First-principles data

Pb2MgSnSe4 [P2/m] by HSE06 hybrid DFT => unit cell volume 213.4 Å³, number of formula units Z 1
2H-LiNbSe2 by r²SCAN+rVV10 => unit cell volume 144.2 Å³, number of formula units Z 2